{"compound": "Y₂ZnSi₃", "space_group": "Imm2", "method": "r²SCAN", "ρλ figure of merit along the worst transport axis [×10⁻¹⁶ Ω m²]": 44.8}
{"compound": "Sr₂Mg₆Ga₃", "space_group": "P6̄2m", "method": "r²SCAN", "ρλ figure of merit along the worst transport axis [×10⁻¹⁶ Ω m²]": 32.5}
{"compound": "Ca₂Ag₃GaGe₄", "space_group": "P4̄m2", "method": "r²SCAN", "ρλ figure of merit along the worst transport axis [×10⁻¹⁶ Ω m²]": 106}
{"compound": "YAu₂In", "space_group": "P6₃/mmc", "method": "r²SCAN", "ρλ figure of merit along the worst transport axis [×10⁻¹⁶ Ω m²]": 18.4}
{"compound": "Ag5Zn2Ga2", "space_group": "P-1", "method": "r²SCAN", "ρλ figure of merit along the worst transport axis [×10⁻¹⁶ Ω m²]": 13.3}
{"compound": "Pd₁₄PtTe", "space_group": "Amm2", "method": "r²SCAN", "ρλ figure of merit along the worst transport axis [×10⁻¹⁶ Ω m²]": 20.4, "spin polarisation of the current [%]": -5}
{"compound": "CaRuRhAs₂", "space_group": "I4̄m2", "method": "r²SCAN", "ρλ figure of merit along the worst transport axis [×10⁻¹⁶ Ω m²]": 18.3}
{"compound": "CoPd₂S₂", "space_group": "Ibam", "method": "r²SCAN", "ρλ figure of merit along the worst transport axis [×10⁻¹⁶ Ω m²]": 23.8}
{"compound": "Ce6O5N", "space_group": "C2/m", "method": "r²SCAN", "ρλ figure of merit along the worst transport axis [×10⁻¹⁶ Ω m²]": 23.3}
{"compound": "VNi6Cu", "space_group": "P-6m2", "method": "r²SCAN", "ρλ figure of merit along the worst transport axis [×10⁻¹⁶ Ω m²]": 20.3}
{"compound": "Ru₅GeSi₄", "space_group": "P4/mmm", "method": "r²SCAN", "ρλ figure of merit along the worst transport axis [×10⁻¹⁶ Ω m²]": 20.4}
{"compound": "La₄SiSbSe₂", "space_group": "P2/m", "method": "r2SCAN+rVV10", "ρλ figure of merit along the worst transport axis [×10⁻¹⁶ Ω m²]": 32.7}
{"compound": "BaPdAu₂", "space_group": "R3̄m", "method": "r²SCAN", "ρλ figure of merit along the worst transport axis [×10⁻¹⁶ Ω m²]": 41.5}
{"compound": "Ca2PtAu", "space_group": "Amm2", "method": "r²SCAN", "ρλ figure of merit along the worst transport axis [×10⁻¹⁶ Ω m²]": 29.9}
{"compound": "Y₂Zn₄Al₃", "space_group": "Cmce", "method": "r²SCAN", "ρλ figure of merit along the worst transport axis [×10⁻¹⁶ Ω m²]": 30.5}
{"compound": "Mo5B2As", "space_group": "I4/mcm", "method": "r²SCAN", "ρλ figure of merit along the worst transport axis [×10⁻¹⁶ Ω m²]": 10.1}